{"formula": "Mo₂Cr₄Zn₃C₃", "sg": "C2/c, no. 15", "xc": "DFT-r2SCAN", "unit cell volume (Z = 4) [Å³]": 565.0}
{"formula": "TlBO3", "sg": "R-3c", "xc": "DFT-r2SCAN", "volume of the conventional unit cell (hexagonal axes, Z = 6) [Å³]": 345.9}
{"formula": "LaPd₂Ge₂", "sg": "I4/mmm, no. 139", "xc": "DFT-r2SCAN", "volume of the conventional unit cell [Å³]": 194.6, "number of formula units Z": 2}
{"formula": "Y₂ZnAl", "sg": "Immm, no. 71", "xc": "DFT-r2SCAN", "cell volume V (Z = 2) [Å³]": 185.2, "volume per atom [Å³]": 23.15}